Calculated properties

r2SCAN+rVV10 gives KS2F9 in P-1 a cell volume V (Z = 2) of 338.9 Å³ and a volume per atom of 14.12 Å³.

r2SCAN gives ScNbNi2Sn2 in Pmn2_1 a cell volume V of 219.0 Å³ and a number of atoms in the cell of 12.

SevenNet-l3i5 (machine-learned potential) gives NiAg2SnTe4 in I-42m a cell volume V of 490.2 Å³ and a number of formula units Z of 2.

r2SCAN predicts that BaPd2Bi in Pnma has a cell volume V (Z = 4) of 409.8 Å³.

HSE06 gives Ag5Hg2In5(SO4)12 in P2 a cell volume V of 1044 Å³, a number of atoms in the cell of 72 and a volume per atom of 14.50 Å³.

PBE gives In2AuSb3 in P-3m1 a cell volume V (Z = 1) of 165.1 Å³ and a volume per atom of 27.52 Å³.

r2SCAN+rVV10 predicts that CsCdSbS3 in P2_1/m has a cell volume V (Z = 2) of 374.0 Å³ and a volume per atom of 31.17 Å³.

r2SCAN predicts that Au8In4Al7 in Pm has a cell volume V of 393.1 Å³, a number of formula units Z of 1 and a volume per atom of 20.69 Å³.